[r2SCAN+rVV10] monoclinic NpNaRb2S4 (space group P2/m): energy offset ΔE to the next same-spin valence band = 0.32 eV
[r2SCAN with HSE06 band edges] trigonal Zn2Sr2O2SeS (space group P3m1), Vac_Se: unpaired-spin count for q = +2 = 0.00, unpaired-spin count for q = 0 = 0.00, unpaired-spin count for q = -1 = 1
[DFT (r2SCAN)] tetragonal Pd9TiZr2 (space group P4/mmm): principal EFG component Vzz at the Zr site = -0.02 ×10²¹ V/m², principal EFG component Vzz at the Ti site = 1.39 ×10²¹ V/m², EFG asymmetry parameter η at the Ti site = 0.00, magnitude of the Ti quadrupole coupling constant = 8.30 MHz, highest-frequency Ti NQR line = 1.78 MHz
[SevenNet-l3i5+D3(BJ) (machine-learned potential)] stannite-type SnHgCu2Se4, ε_[110] = +1.5%, uniaxial: lowest optical-branch frequency at the BZ center (negative for an imaginary mode) = 28.93 cm^-1
[DFT (r2SCAN)] tetragonal AlAu4Mn2Mg (space group P4/mmm): average volume per atom = 16.5 Å3/atom
[DFT (r2SCAN)] titania-II, ε = +2.4% along [010], all other strain components zero: nearest-neighbor distance averaged over all atoms = 1.872 angstrom, distance from titanium to the closest atom in its first coordination shell = 1.872 angstrom, d_max from Ti to its first coordination shell = 2.141 angstrom
[DFT (r2SCAN)] Heusler InAu2Y (space group Fm-3m): E_form = -0.77 eV per atom
[DFT (r2SCAN)] orthorhombic Ag2CaGeS4 (space group I222) (remark: signs depend on the cell's orientation): bare electronic contribution to r63 = 0.64 pm/V, bare electronic contribution to r41 = 0.67 pm/V, bare electronic contribution to r52 = 0.54 pm/V
[r2SCAN shifted to the HSE06 gap] Na2BeGeO4 (space group P21/c): photon energy at which the direct absorption coefficient reaches 1 μm⁻¹ = 5.79 eV, calculated absorption onset energy minus bandgap = 0.05 eV, photon energy at which the direct absorption coefficient reaches 10 μm⁻¹ = 6.54 eV, direct absorption coefficient at 589 nm = 0.00 per μm, theoretical maximum power conversion efficiency of a 0.5 μm thick solar cell from direct absorption = 0.0 %
[hybrid DFT (HSE06)] monoclinic SrP2S6 (space group C2/c): calculated smallest direct band-gap energy Eg,dir = 3.11 eV, bandgap calculated with spin–orbit coupling (SOC) = 3.02 eV
[PET-OMAD-S (machine-learned potential)] cubic Zr4P3N (space group Pm-3m): isotropic shear modulus μ (Hill approximation) = 69.94 GPa, E_Hill = 181.3 GPa, highest zone-center phonon frequency of the computed cell = 409.6 cm^-1, ν_VRH = 0.296, polycrystalline longitudinal elastic wave velocity vl = 6.376 km s⁻¹, aggregate shear-wave velocity VS = 3.433 km s⁻¹
[a calculation of effective masses (r2SCAN on HSE06's structure, without spin-orbit coupling)] orthorhombic SnAl2O5 (space group Cmcm): VB1–VB2 splitting at the VBM = 0.26 eV
[DFT (r2SCAN)] Nb5Te (space group Cmmm): mass per unit volume = 8.86 g/cc, decomposition energy (negative if stable) = 75 meV per atom, cohesive energy = 5.84 eV per atom, N(EF) = 0.62 per eV per atom
[DFT (r2SCAN)] Mn3Fe (space group I4/mmm): volume-normalised absorption cross-section of a small spherical particle in water over 400–700 nm = 12 μm²/μm³, volume-normalised absorption cross-section of a small spherical particle in water over 700–1350 nm = 3.7 μm²/μm³
[hybrid DFT (HSE06)] monoclinic Au2RbCs3As2 (space group Pm): calculated smallest direct band-gap energy Eg,dir = 1.47 eV, bandgap calculated with spin–orbit coupling (SOC) = 1.30 eV, calculated minimum direct band gap with spin-orbit coupling = 1.41 eV
[r2SCAN+rVV10 shifted to the HSE06 gap] C10H4Br2N4S4 (space group P21/c): calculated absorption onset energy minus bandgap = 0.05 eV, photon energy at which the direct absorption coefficient reaches 10 μm⁻¹ = 2.66 eV, direct absorption coefficient at 589 nm = 2.5 per μm, theoretical maximum power conversion efficiency of a 0.5 μm thick solar cell from direct absorption = 21.9 %
[hybrid DFT (HSE06)] tetragonal Fe2BaP2 (space group I4/mmm): calculated bandgap = 0.00 eV
[DFT (r2SCAN)] tetragonal VH2 (vanadium dihydride) (space group I4/mmm), (101) surface, terminated by H over V: electron work function = 4.30 eV
[DFT (r2SCAN)] Sc3PSe2 (space group C2/m): bare conduction-electron plasma energy Ep = 3.71 eV, minimum unscreened plasma energy over polarizations = 3.16 eV, lowest plasmon energy = 18.23 eV, solar absorptance of an opaque sample = 56 %, visible light transmittance of a 10 nm film = 68 %, width of the energy range where the principal components of Re ε differ in sign = 0.00 eV
[hybrid DFT (HSE06)] pyrochlore lutetium titanate (space group Fd-3m), ε_[001] = -0.5%, uniaxial: calculated bandgap = 4.32 eV
[HSE06 + spin-orbit coupling] CuGa2AsSe2 (space group I-4m2), holes: Seebeck coefficient (1e+18 cm⁻³ doping, 300 K) = 451 μV K⁻¹, Seebeck coefficient (1e+19 cm⁻³ doping, 300 K) = 269 μV K⁻¹, Seebeck coefficient (1e+20 cm⁻³ doping, 300 K) = 128 μV K⁻¹, Seebeck coefficient (1e+21 cm⁻³ doping, 300 K) = 47 μV K⁻¹
[AFQMC on the volume (with the RPA's size correction and r2SCAN's curve)] MgCdZn2Se4 (space group I-42m): AFQMC equilibrium volume = 24.77 Å3/atom, AFQMC bulk modulus = 59 GPa
[PET-OMat-S (machine-learned potential)] orthorhombic CuBiBaS2Se (space group Cmcm): lowest optical-branch frequency at the BZ center (negative for an imaginary mode) = 24.71 cm^-1
[DFT (r2SCAN)] wurtsalt ZrZnN2(10-11) (space group P3m1) (remark: may be polar): surface formation energy = 1.62 J m⁻²
[DFT (r2SCAN)] cubic CuEu (space group Pm-3m): unscreened plasma frequency = 5.00 eV, r.m.s. Fermi speed = 4.65 ×10⁵ m/s, bulk resistivity × electron mean free path = 10.2 ×10⁻¹⁶ Ω m², spin polarisation of the current = -16 %
[r2SCAN and r2SCAN+rVV10] rhombohedral Pb9Cl2O8F16 (space group R-3): high-frequency dielectric constant = 3.02, ε_ion = 18.5, index of refraction = 1.74, double refraction = 0.004, reflectivity below the band gap = 0.072, αel = 54.7 Å³ per formula unit
[r2SCAN+rVV10] monoclinic PtMnSe4 (space group C2/m): d ln M/d ln V = 0.02, bulk modulus (K) = 24.8 GPa
[DFT (r2SCAN)] tetragonal PtIr2 (space group I4/mmm): average DOS within approximately ±0.2 eV of the Fermi level = 1.176 states/eV per atom, average Fermi velocity = 4.964 10⁵ m/s, polarization-averaged intraband plasma energy = 8.189 eV, ħω_p,ab = 8.450 eV, Drude plasma energy ħω_p along the c axis = 7.639 eV, product of resistivity and electron mean free path, averaged over directions = 4.408 10⁻¹⁶ Ω m²
[r2SCAN+U] La7MgMn4Fe3O24 (space group R3): magnetization M = 0.69 Bohr magnetons per atom
[hybrid DFT (HSE06)] monoclinic Zn2CdMgO4 (space group Pc): E_form = -1.70 eV per atom
[hybrid DFT (HSE06)] triclinic C13H15NO4Zn (space group P-1): calculated bandgap = 3.12 eV
[N12] tetragonal GaInZnSe4 (space group I-4): E_form = -0.57 eV per atom